DFT results

With r2SCAN+rVV10, we obtain for ordered K0.75Na0.25TlBr2 [#166] an E_above_hull of 30 meV per atom, a cohesive energy of 2.99 eV atom⁻¹, a ρ of 4.82 g cm⁻³ and a SOC-corrected formation energy of -1.370 eV atom⁻¹.
Calculations on RbBaVS4 [P21/m] with r2SCAN+rVV10 yield an E_above_hull of 0.0 meV per atom, a cohesive energy of 4.53 eV atom⁻¹ and a ρ of 3.39 g cm⁻³.